Q: What does DFT-HSE06 give for Rb3P in P63/mmc?
A: The calculated least direct gap is 0.68 eV and the calculated band gap with spin-orbit coupling is 0.49 eV.

Q: What does r²SCAN+rVV10 give for a rutile-type RuO2(100)/tetragonal ZnGeP2(110) junction?
A: The shortest distance across is 1.60 Å and the interface dipole is 1.01 eV.

Q: What does r²SCAN+U give for CaLaFeTiO6 in Pc?
A: The elastic constant (C46) is -1.0 GPa.

Q: What does DFT-r2SCAN give for Sc2Pt2Ag in P4/mbm?
A: The unscreened plasma energy of free electrons is 4.52 eV, the least unscreened plasma energy over polarisations is 4.05 eV, the lowest plasmon is 9.88 eV, the plasmonic quality −ε1/ε2 at 633 nm is 0.68, the sunlight absorbed by an opaque piece is 38 % and the daylight through a 10 nm film is 38 %.

Task: estimate the DFT-r2SCAN result for sodium zinc phosphate (NaZnPO4) in P21/c (T = 300 K).
Answer: median speed (heat carriers) 2.5 km/s

Q: What does DFT-r2SCAN give for NaIn(TeO3)2 in Pbca?
A: The field gradient Vzz (Na) is -0.92 ×10²¹ V/m², the field gradient's asymmetry (Na) is 0.72, the quadrupole coupling size (Na) is 2.31 MHz, the highest NQR line (Na) is 1.25 MHz, the field gradient Vzz (In) is 3.23 ×10²¹ V/m² and the field gradient's asymmetry (In) is 0.66.

Q: What does DFT-r2SCAN give for ordered In0.125Ga0.875As in F-43m?
A: The mean electron mass is 0.05 m_e.

Q: What does r²SCAN+U give for RbCoO2 in I-42d?
A: The distance to the next valence band of its spin is 0.68 eV.